Within r²SCAN, CuCeSrSeS2 (space group Cmcm, #63) is found to have a mean atoms-in-molecules (AIM) basin volume for Sr of 19.7 Å^3, a mean atoms-in-molecules (AIM) basin volume for Ce of 20.2 Å^3, a mean atoms-in-molecules (AIM) basin volume for Cu of 14.2 Å^3, a mean atoms-in-molecules (AIM) basin volume for Se of 32.2 Å^3 and a mean atoms-in-molecules (AIM) basin volume for S of 31.3 Å^3.
Within rVV10, Ga3TeSe2 (space group Cm, #8) (-1% biaxial strain in the (001) plane) is found to have a volume of 27.3 A^3/atom.
Within HSE06, a (110)-oriented GaInAs2 surface (space group I-42d, #122) (8.3 Å film) is found to have a conduction band minimum below the vacuum level of 3.68 eV.
Within r2SCAN+rVV10 with HSE06 band edges, N on the S site in TlLiS (space group P4/nmm, #129) is found to have a no. of unpaired e⁻ (charge +3) of 2, a no. of unpaired e⁻ (charge +2) of 1, a no. of unpaired e⁻ (charge +1) of 0.00, a no. of unpaired e⁻ (charge 0) of 1 and a no. of unpaired e⁻ (charge -1) of 0.00.
InMg (space group C2/m, #12) was studied in r²SCAN, where its CIELAB lightness L* equals 94, its colour parameter a* equals -1, its CIELAB b* equals -1 and its CIELAB chroma equals 1.
Within GGA-PBEsol, Cu2MgCa3 (space group P4/mmm, #123) (-0.5% biaxial strain in the (100) plane) is found to have a softest optical mode frequency at q = 0 (negative if unstable) of 72.05 1/cm.
Ru3Ta2Mg (space group P4/mmm, #123) was studied in r²SCAN, where its volume-specific absorption cross-section σ_abs/V of a small sphere in H₂O (400–700 nm) equals 7.9 μm²/μm³ and its volume-specific absorption cross-section σ_abs/V of a small sphere in H₂O (700–1350 nm) equals 3.1 μm²/μm³.
Within r²SCAN, Ga2Zn6Ca (space group P4/mmm, #123) is found to have a K0 of 74 GPa.
Within r²SCAN, Pt5Pd6Mn (space group Cmmm, #65) is found to have an absolute local spin moment on Mn including SOC of 4.11 Bohr magnetons and an absolute local spin moment on Pd including SOC of 0.11 Bohr magnetons.
Within r²SCAN, UPa3Rb2O12 (space group R-3m, #166) is found to have a net μ_spin (SOC) of 0.00 μB per formula unit.
Within MVS, WC-type NbN (+3% shear strain between [11-20] and [1-100]) is found to have a N(E) within ~0.2 eV of EF of 0.061 states/eV per atom.
YCoSi (space group P4/nmm) was studied in r²SCAN, where its mean formation energy of a set of vacancies equals 2.11 eV.